Calculated properties

According to band alignment (HSE06, as a correction to r2SCAN), the (001) surface plane of Hf3SnO8 [P2] (against: SiC) has a CBO with respect to cubic SiC (HSE06) of 1.52 eV, a hole barrier height Φh from cubic-phase SiC (HSE06) of 1.77 eV and a limiting injection barrier from cubic SiC (HSE06) of 1.52 eV.